We ran AM05 on zinc-blende magnesium telluride and found that its conventional cell volume is 270.7 Å³ and its number of atoms in the cell is 8.